Computed values

fluorite-type CoSi$_{2}$ (space group Fm-3m) by DFT (r2SCAN) -> pressure coefficient dν/dP of the highest optical mode at Γ 3.42 cm⁻¹ per GPa, −∂ln ω/∂ln V of the highest-frequency phonon at Γ 1.94, dω/dP of the highest Raman-active mode 3.59 cm⁻¹ per GPa, min. mode Gruneisen parameter at Γ (wavenumbers over 50 cm⁻¹) 1.94, bulk modulus K under hydrostatic loading 197 GPa, maximum zone-center phonon frequency without the nonanalytic correction 348 cm-1
LiPt$_{2}$Al (space group I4/mmm) by DFT (r2SCAN) -> pressure coefficient dν/dP of the highest optical mode at Γ 3.73 cm⁻¹ per GPa, −∂ln ω/∂ln V of the highest-frequency phonon at Γ 1.38, dω/dP of the highest Raman-active mode 1.93 cm⁻¹ per GPa, min. mode Gruneisen parameter at Γ (wavenumbers over 50 cm⁻¹) 1.38, bulk modulus K under hydrostatic loading 169 GPa, maximum zone-center phonon frequency without the nonanalytic correction 458 cm-1